First-principles data

Within r2SCAN+D4, AgAsSe2 (R-3m) is found to have a unit cell volume (hexagonal axes, Z = 3) of 253.6 Å³.
cesium tetrafluoroaurate (CsAuF4) (Immm) was studied in DFT (r2SCAN), where its volume of the conventional unit cell equals 453.1 Å³, its number of formula units Z equals 4 and its volume per atom equals 18.88 Å³.
gold (Au) (Im-3m) was studied in optB88-vdW, where its unit-cell volume equals 36.17 Å³ and its number of atoms in the cell equals 2.
tetragonal cesium superoxide was studied in optB88-vdW, where its cell volume V equals 135.5 Å³ and its number of formula units Z equals 2.
AuIn2PuO8 (C2/m) was studied in DFT (r2SCAN), where its cell volume equals 321.8 Å³, its number of formula units Z equals 2 and its volume per atom equals 13.41 Å³.
Cs2CdO2 (Ibam) was studied in hybrid DFT (HSE06), where its unit cell volume (Z = 4) equals 486.4 Å³.
Within HSEsol, TiC (I4/mmm) is found to have a volume of the conventional unit cell (Z = 2) of 39.18 Å³ and a volume per atom of 9.795 Å³.
Within DFT (r2SCAN), ordered Mg0.5Zn0.5S0.5Se0.5 (P4/mmm) is found to have a cell volume V of 73.06 Å³, a number of atoms in the cell of 4 and a volume per atom of 18.27 Å³.